compound  symmetry  case  method  distance from P to its farthest first-shell neighbor [Å]  ΔV/V0 [%]
C4H8N3O4P  P1  at 4.5 GPa  HSE06+D3  1.557  -15.67